Simulation summary

AuTaHf2B4 in P-6m2, #187
functional: r²SCAN
unit-cell volume: 96.08 Å³
number of atoms in the cell: 8

MnSrCs2I2Br4 in I4/mmm, #139
functional: HSE
volume of the conventional unit cell: 801.6 Å³
number of formula units Z: 2
volume per atom: 40.08 Å³

TeO3 in Pnma, #62
functional: HSE
unit cell volume (16 atoms): 188.2 Å³

La2Cu8AlIn in Immm
functional: SevenNet-0 (machine-learned potential)
unit cell volume: 411.1 Å³
number of atoms in the cell: 24
volume per atom: 17.13 Å³

IrNi3Ge2Si2 in Pm
functional: GGA-PBEsol
unit cell volume (8 atoms): 105.0 Å³

Nb5CN4 in R-3m, #166
functional: GGA-PBEsol
unit cell volume (hexagonal axes, Z = 3): 318.4 Å³

Y4CBi2 in Fmmm, #69
functional: GGA-PBEsol
conventional cell volume (Z = 4): 723.7 Å³

Mg2PtSi in P63/mmc
functional: r2SCAN+rVV10
unit cell volume (8 atoms): 133.8 Å³

Hf3GeO8 in C2/m
functional: GGA-PBEsol
cell volume: 277.8 Å³
number of atoms in the cell: 24

Li2Al2SeS3 in C2
functional: PET-OMat-S (machine-learned potential)
cell volume V: 335.2 Å³
number of formula units Z: 2

Ni4Mo in I4/m, #87
functional: GGA-PBEsol
unit cell volume (Z = 2): 112.2 Å³

SnMgO2 in Imma, #74
functional: rVV10
cell volume V: 280.5 Å³
number of formula units Z: 4
volume per atom: 17.53 Å³

ZnAg2Pd2 in I4/mmm, #139
functional: r²SCAN
unit cell volume: 154.4 Å³
number of atoms in the cell: 10
volume per atom: 15.44 Å³

InAl3P4 in I-42m
functional: r²SCAN
unit cell volume (16 atoms): 347.1 Å³

normal spinel TiMg2O4
functional: PBE0
unit-cell volume: 586.3 Å³
number of atoms in the cell: 56
volume per atom: 10.47 Å³

Pt2CoMn in Pmmm, #47
functional: PET-OMat-S (machine-learned potential)
volume of the conventional unit cell (4 atoms): 56.25 Å³
volume per atom: 14.06 Å³

In5AuPd6 in Immm, #71
functional: r²SCAN
cell volume: 414.5 Å³
number of formula units Z: 2

Cr2CN in Pmmn, #59
functional: r²SCAN
unit cell volume: 65.50 Å³
number of formula units Z: 2
volume per atom: 8.187 Å³

RbI in R3m, #160
functional: GGA-PBEsol
conventional cell volume (hexagonal axes): 583.2 Å³
number of atoms in the cell: 12

TiZrO4 in P21/c, #14
functional: r²SCAN
unit cell volume: 270.2 Å³
number of atoms in the cell: 24

LaBaNO in Pca21, #29
functional: r²SCAN
unit cell volume (Z = 4): 374.5 Å³
volume per atom: 23.40 Å³

ZnBeO2 in P3m1, #156
functional: GGA-PBE
unit-cell volume (4 atoms): 38.19 Å³
volume per atom: 9.547 Å³

In2LuLa5N2 in I4/mmm, #139
functional: HISS
volume of the conventional unit cell (Z = 2): 520.5 Å³

spinel-type K2HgC4N4
functional: HSE
conventional cell volume: 2157 Å³
number of formula units Z: 8

Ga2CS in P3m1, #156
functional: PET-MAD-S 1.6 (machine-learned potential)
unit cell volume: 64.07 Å³
number of atoms in the cell: 4

InGaN2 in R3m
functional: GFN1-xTB (tight binding)
volume of the conventional unit cell (hexagonal axes): 358.0 Å³
number of atoms in the cell: 24

Ca2P2F13Cl in P-1, #2
functional: r²SCAN
volume of the conventional unit cell (Z = 2): 479.5 Å³

NbZrHf2Sr4O12 in I4/mmm, #139
functional: MACE-MPA-0 (machine-learned potential)
unit cell volume (40 atoms): 567.5 Å³

Ga4Ti2Hf in I4/mmm, #139
functional: r²SCAN
volume of the unit cell: 228.8 Å³
number of formula units Z: 2

RbAcV2O6 in P4/mmm
functional: r2SCAN+U
unit cell volume (Z = 1): 157.4 Å³

InS in Pnnm, #58
functional: GGA-PBE
cell volume (8 atoms): 208.7 Å³

Al2AsSb in R3m, #160
functional: LDA
unit cell volume (hexagonal axes): 606.9 Å³
number of atoms in the cell: 24